Crystal; Space group; Functional; Result
orthorhombic Ni₅Sc₆Sn; #65; r2SCAN; "Sc 3d PDOS at EF (states/eV/Sc atom) 0.57; Ni 3d PDOS at EF (states/eV/Ni atom) 0.56; Sn 5s PDOS at EF (states/eV/Sn atom) 0.030; Sn 5p PDOS at EF (states/eV/Sn atom) 0.45"
tetragonal AgCu₂GeSe₄; #121; r2SCAN; "Ag 4d PDOS at EF (states/eV/Ag atom) 0.37; Cu 3d PDOS at EF (states/eV/Cu atom) 0.83; Ge 4s PDOS at EF (states/eV/Ge atom) 0.012; Ge 4p PDOS at EF (states/eV/Ge atom) 0.055; Se 4p PDOS at EF (states/eV/Se atom) 0.83"
monoclinic Ag₈AuZn₂; #12; r2SCAN; "Ag 4d PDOS at EF (states/eV/Ag atom) 0.036; Au 5d PDOS at EF (states/eV/Au atom) 0.056; Zn 3d PDOS at EF (states/eV/Zn atom) 0.004"
tetragonal BaMgSb₂; #129; r2SCAN+rVV10; "Ba 5d PDOS at EF (states/eV/Ba atom) 0.19; Sb 5s PDOS at EF (states/eV/Sb atom) 0.008; Sb 5p PDOS at EF (states/eV/Sb atom) 0.15"
hexagonal Lu₈Te; #189; r2SCAN; "Lu 5d PDOS at EF (states/eV/Lu atom) 0.84; Lu 4f PDOS at EF (states/eV/Lu atom) 0.002; Te 5s PDOS at EF (states/eV/Te atom) 0.013; Te 5p PDOS at EF (states/eV/Te atom) 0.078"
cubic Al₄ScTi; #216; r2SCAN; "Sc 3d PDOS at EF (states/eV/Sc atom) 0.61; Ti 3d PDOS at EF (states/eV/Ti atom) 1.12; Al 3p PDOS at EF (states/eV/Al atom) 0.12"
La3Ga3Ge2; Cmcm; r2SCAN; "La 5d PDOS at EF (states/eV/La atom) 0.80; La 4f PDOS at EF (states/eV/La atom) 0.085; Ga 4s PDOS at EF (states/eV/Ga atom) 0.025; Ga 4p PDOS at EF (states/eV/Ga atom) 0.24; Ge 4s PDOS at EF (states/eV/Ge atom) 0.031; Ge 4p PDOS at EF (states/eV/Ge atom) 0.15"
Mg3Au4Al; P4/mmm; r2SCAN; "Au 5d PDOS at EF (states/eV/Au atom) 0.056; Al 3p PDOS at EF (states/eV/Al atom) 0.40"